{"compound": "N1 Pb1 Ti2", "space_group": "R-3m", "method": "PBEsol", "unit-cell volume (hexagonal axes, Z = 3) [Å³]": 179.5}
{"compound": "alpha-GeTe", "method": "LDA", "unit-cell volume (hexagonal axes) [Å³]": 154.2, "number of formula units Z": 3}
{"compound": "Cd4 S1 Se1 Te2", "space_group": "C2/m", "method": "PBE", "unit-cell volume [Å³]": 403.2, "number of formula units Z": 2}
{"compound": "Ni2 W1", "space_group": "Immm", "method": "HSE06", "unit-cell volume [Å³]": 72.10, "number of formula units Z": 2}